DFT results

1. L10 NbIr: DFT-PBEsol (remark: without LO-TO splitting) highest Γ-point phonon frequency 209 cm-1